First-principles data

AgYRaSe3 (Cmcm) by r²SCAN+rVV10 → mean Bader basin volume (Ag) 20.3 Å³, mean Bader basin volume (Ra) 30.5 Å³, mean Bader basin volume (Y) 15.3 Å³, mean Bader basin volume (Se) 33.1 Å³